YNi2GeAs (I4mm) by PBEsol+DMFT -> maximum dynamically screened moment of a d shell in the paramagnetic state 0.041 Bohr magnetons, max. instantaneous d moment 0.967 Bohr magnetons, m*/m_band 1.179